DFT results

monoclinic Gd2MgO6Pt in P2_1/c, no. 14 by PBE+U → unit cell volume 242.2 Å³, number of formula units Z 2
defect chalcopyrite In2Te4Zn by AM05 → unit cell volume (Z = 2) 464.3 Å³, volume per atom 33.16 Å³
trigonal AsIn3P2 in P3m1, no. 156 by LDA → unit cell volume (Z = 1) 152.8 Å³
rhombohedral F6GeHg in R-3, no. 148 by SCAN+rVV10 → unit cell volume (hexagonal axes) 307.4 Å³, number of formula units Z 3
tetragonal O4Sn2Ti in P4_2/mbc, no. 135 by HSEsol → unit cell volume (28 atoms) 417.8 Å³
Mo3SnS7Te in P3m1 by rVV10 → unit cell volume 246.6 Å³, number of atoms in the cell 12
monoclinic BrKO2Se in P2_1/m, no. 11 by HSE06 → unit cell volume (Z = 2) 268.0 Å³
hexagonal B8MgTa3 in P6/mmm, no. 191 by SevenNet-0 (machine-learned potential) → unit cell volume 112.0 Å³, number of atoms in the cell 12
rhombohedral Ge3Si10Sn in R3m, no. 160 by PET-OMat-S (machine-learned potential) → unit cell volume (hexagonal axes, 42 atoms) 922.8 Å³, volume per atom 21.97 Å³
Hg3Se2Br2 in P-4m2 by r2SCAN+rVV10 → unit cell volume (Z = 1) 214.7 Å³
trigonal C2SiSn3 in P3m1, no. 156 by LDA → unit cell volume 107.3 Å³, number of formula units Z 1
trigonal Al2C4Mo3W3 in P3m1, no. 156 by PET-MAD-S 1.6 (machine-learned potential) → unit cell volume (12 atoms) 148.9 Å³, volume per atom 12.41 Å³
tetragonal Cd2Te3Zn in I-4m2, no. 119 by PBEsol → unit cell volume 380.9 Å³, number of formula units Z 2
monoclinic BaS4Sn2Tl2 in C2/m, no. 12 by r2SCAN+rVV10 → unit cell volume 526.9 Å³, number of atoms in the cell 18, volume per atom 29.27 Å³
orthorhombic PbSi5Sn2 in Cmm2, no. 35 by GFN1-xTB (tight binding) → unit cell volume (16 atoms) 410.3 Å³, volume per atom 25.65 Å³
rhombohedral BaGaLiNi in R3m, no. 160 by PET-OMat-S (machine-learned potential) → unit cell volume (hexagonal axes, 12 atoms) 276.8 Å³, volume per atom 23.07 Å³
Ti5Ge3 in P63/mcm by r2SCAN → unit cell volume 256.4 Å³, number of formula units Z 2, volume per atom 16.03 Å³
orthorhombic PtRu2Si6Zr6 in Immm, no. 71 by r2SCAN → unit cell volume (Z = 2) 503.8 Å³, volume per atom 16.79 Å³
rhombohedral ordered InP0.25Sb0.75 in R3m, no. 160 by r2SCAN → unit cell volume (hexagonal axes) 786.4 Å³, number of atoms in the cell 24
tetragonal KNb2O6Sr in P4/mmm, no. 123 by r2SCAN → unit cell volume 129.6 Å³, number of atoms in the cell 10
rhombohedral IrNi3Sc2 in R-3m, no. 166 by LDA → unit cell volume (hexagonal axes, Z = 3) 242.6 Å³
trigonal GeSi3Sn2 in P3m1, no. 156 by PBEsol → unit cell volume 150.2 Å³, number of atoms in the cell 6
2H-Se2W by LDA → unit cell volume (Z = 2) 117.2 Å³
Ga8Se7S in P3m1 by PET-OMAD-S+D3(BJ) (machine-learned potential) → unit cell volume (16 atoms) 360.1 Å³
kesterite Cu2S4SnZn by PET-MAD-S 1.6 (machine-learned potential) → unit cell volume 318.1 Å³, number of formula units Z 2
orthorhombic HgO6V2 in Pbcn, no. 60 by r2SCAN+D4 → unit cell volume 406.4 Å³, number of formula units Z 4
CsP2AtO8 in C2/m by r2SCAN → unit cell volume 412.1 Å³, number of atoms in the cell 24
monoclinic Ca3P4Pd2 in C2/m, no. 12 by r2SCAN → unit cell volume 348.3 Å³, number of formula units Z 2, volume per atom 19.35 Å³
orthorhombic InNV3 in Cmcm, no. 63 by HSE06 → unit cell volume 268.4 Å³, number of atoms in the cell 20
monoclinic Ge2NiPt in P2_1/m, no. 11 by r2SCAN → unit cell volume 116.8 Å³, number of formula units Z 2, volume per atom 14.60 Å³
anti-Ruddlesden–Popper Bi2Ca4O by PET-OMat-S+D3(BJ) (machine-learned potential) → unit cell volume 361.4 Å³, number of formula units Z 2, volume per atom 25.81 Å³
tetragonal AgBeCuSiTe4 in I-4, no. 82 by HSE06+D3 → unit cell volume 402.9 Å³, number of formula units Z 2